Simulation summary

crystal	symmetry	theory	density of states at the Fermi energy [per eV per atom]
InPdSb	F-43m, cubic	DFT (r2SCAN)	0.32
SnHf	P2_13, cubic	DFT (r2SCAN)	0.86
CuPtLa	P6_3/mmc, hexagonal	DFT (r2SCAN)	0.59
PdCoBa2N	P4/mmm, tetragonal	DFT (r2SCAN)	0.29
AuAg4Pd4	I4/mmm, tetragonal	DFT (r2SCAN)	0.34
Fe6Mo2P3	Pmmn, orthorhombic	DFT (r2SCAN)	0.56
Au9BaSb2	R-3m, rhombohedral	DFT (r2SCAN)	0.35
LaCu2In2	C2/m	DFT (r2SCAN)	0.52